formula  space group  system  theory  remark  result
CrOCl  Pmmn  -  r2SCAN+U+rVV10  -  magnitude of the O quadrupole coupling constant 1.32 MHz; position of the highest-frequency peak in the oxygen NQR spectrum 0.382 MHz; electric field gradient V_zz at Cl -10.5 ×10²¹ V/m²; η_Q(Cl) 0.03; magnitude of the Cl quadrupole coupling constant 20.8 MHz; position of the highest-frequency peak in the chlorine NQR spectrum 10.4 MHz
Ba2CoSe2O6Cl2  Pnnm  -  r2SCAN+U  -  average net Bader charge per Ba atom 1.66 e; average net Bader charge per Co atom 1.41 e; average net Bader charge per Se atom 2.02 e; average net Bader charge per Cl atom -0.77 e; average net Bader charge per O atom -1.21 e
intermetallic BaLa5Zn6  Cmmm  -  DFT-r2SCAN  -  barium 5p occupation number per atom 5.9; Ba 5p-band center vs. E_F (occupied states) -13.84 eV; lanthanum 5d occupation number per atom 2.7; La 5d-band center vs. E_F (occupied states) -1.57 eV; lanthanum 4f occupation number per atom 0.2; La 4f-band center vs. E_F (occupied states) -0.92 eV
C2H6O2N4  P21/c  -  r2SCAN+rVV10  -  electron effective mass at 14° from [10−1] 1.2 m₀; electron effective mass at 9° from [101] 2.9 m₀; electron effective mass along the b axis 9.6 m₀
intermetallic Cs2Au3  Immm  -  r2SCAN, for the best-conducting or the mean polarisation  above a zero of ε1 at 1.15 eV that is too damped to count  first plasmon energy E_p (best-conducting or mean polarisation) 14.20 eV
Cu2ZnSnSe4  I-42m  Li on Zn's site  DFT-HSE06  -  (0/-) CTL above the VBM 0.05 eV; (0/-) CTL below the CBM 0.56 eV
CdC2O4·3H2O  P-1  -  r2SCAN+rVV10  -  largest component of the Pockels tensor 0.00 pm/V; maximum n³r 0.00 pm/V; max. EO figure of merit n³r/ε_r (ε_r parallel to the field) 0.00 pm/V
lead titanium oxide (PbTi2O6)  C2/m  -  DFT-r2SCAN  -  Froehlich coupling parameter of the electron polaron 1.45; electron-polaron binding energy E_b 112 meV; polaron-renormalized electron effective mass 0.93 m₀; mean longitudinal optical phonon energy 76 meV
GeAsTe  Pnna  temperature: 900, bands: hse06, carriers: electrons, doping: 19  phonons at Γ and the response to a field (r2SCAN)  -  low-frequency dielectric constant used as input to AMSET 10.6; effective polar optical phonon energy ħω_po 12 meV
intermetallic LaPd6Au5  Immm  -  DFT-r2SCAN  -  reflectivity (450 nm) 53 %; reflectivity (550 nm) 52 %; reflectivity (633 nm) 56 %; reflectivity (650 nm) 56 %
KBr2F11  I4/mcm  -  DFT-r2SCAN  -  in-plane (ab) electron effective mass 2.5 m₀; electron m* (∥ c) 15 m₀
PbIBr2  C2/m  -  r2SCAN+rVV10  -  ΔE_hull 49 meV per atom; cohesive energy 2.62 eV/atom; density ρ 5.13 g cm⁻³; formation energy with SOC -0.670 eV/atom